Computed values

Formula  Space group  Case  Method  Lattice thermal conductivity within one 100 nm grain (a) [W/(m K)]  Lattice thermal conductivity within one 100 nm grain (b) [W/(m K)]  Lattice thermal conductivity within one 100 nm grain (c) [W/(m K)]
orthorhombic Na2Pd3O4  Immm, No. 71  at a temperature of 300 K  DFT-r2SCAN  22  13  3.1